First-principles data

CdAuS<sub>2</sub> in P-1 by DFT (r2SCAN) -> cell volume (Z = 2) 177.5 Å³
WZ indium(III) arsenide by DFT (LDA) -> conventional cell volume 108.7 Å³, number of atoms in the cell 4, volume per atom 27.19 Å³
germanium monoselenide in R-3m by r2SCAN+rVV10 -> unit cell volume (hexagonal axes, 12 atoms) 284.8 Å³
disodium peroxide in Cmce by DFT (PBE) -> unit-cell volume 215.7 Å³, number of atoms in the cell 16
Li<sub>3</sub>RhF<sub>6</sub> in R3 by DFT (r2SCAN) -> unit cell volume (hexagonal axes) 299.4 Å³, number of atoms in the cell 30
La<sub>5</sub>YSc<sub>2</sub>O<sub>12</sub> in P1 by SG4 -> unit cell volume (Z = 1) 314.9 Å³, volume per atom 15.74 Å³
ZrTe in P4/nmm by r2SCAN+D4 -> cell volume 102.7 Å³, number of formula units Z 2
Sn<sub>5</sub>Si<sub>10</sub>C in P3m1 by DFT (r2SCAN) -> unit cell volume 364.8 Å³, number of atoms in the cell 16
BaSe<sub>2</sub>Te in P-42<sub>1</sub>m by hybrid DFT (HSE06) -> volume of the unit cell 240.3 Å³, number of formula units Z 2
zinc tin trioxide in R32 by SevenNet-l3i5 (machine-learned potential) -> unit-cell volume (hexagonal axes, Z = 6) 357.5 Å³
lithium hexafluorobismuthate in R-3 by DFT (PBEsol) -> volume of the unit cell (hexagonal axes, Z = 3) 327.3 Å³
YCoGe in P6<sub>3</sub>/mmc by DFT (PBEsol) -> unit cell volume (Z = 2) 104.5 Å³
BaAlBr<sub>6</sub> in Fm-3m by AM05 -> volume of the conventional unit cell 1410 Å³, number of formula units Z 4, volume per atom 44.07 Å³
Ga<sub>4</sub>P<sub>3</sub>As in P-43m by DFT (r2SCAN) -> cell volume V 166.6 Å³, number of atoms in the cell 8, volume per atom 20.83 Å³
BaWO4 in I41/amd by PET-OMat-S (machine-learned potential) -> unit-cell volume (Z = 4) 487.0 Å³, volume per atom 20.29 Å³
AgAu<sub>3</sub>O<sub>6</sub> in P1 by DFT (r2SCAN) -> conventional cell volume (Z = 1) 131.2 Å³